Calculated properties

Within BLYP, Ca2Cu2PAs [P-6m2] is found to have a cell volume V of 122.8 Å³ and a number of formula units Z of 1.